DFT results

## Cs4Cu4S5 [Cmmm]
r2SCAN meta-GGA results
volume: 27 Å³ per atom